1. cinnabar (mercury sulfide): r2SCAN+rVV10 B0 25 GPa [expt.: bulk modulus 19.4 GPa (cinnabar, diamond-anvil powder XRD)]
2. (O2)Pd2(HF)2(HF2)F8 [P-1]: r2SCAN+rVV10 Pd 4d electron count per atom (filled states) 7.5, occupied Pd 4d band center relative to the valence band maximum -3.46 eV, O 2p electron count per atom (filled states) 3.4, occupied O 2p band center relative to the valence band maximum -6.93 eV, H 1s electron count per atom (filled states) 0.3, occupied H 1s band center relative to the valence band maximum -7.41 eV
3. Ba2ZnMoO6 [Fm-3m], at 600 K: r2SCAN median heat-carrier MFP 4.7 nm, median phonon group velocity (heat-carrying modes) 2.8 km s⁻¹, median τ of heat-carrying phonons 2.0 ps
4. Re4Al3 [I4/mmm]: r2SCAN density 13.87 g/cc, signed distance to the hull of all other phases (positive above) 12 meV per atom, cohesive energy Ec 6.17 eV per atom, density of states at the Fermi level 0.30 per eV per atom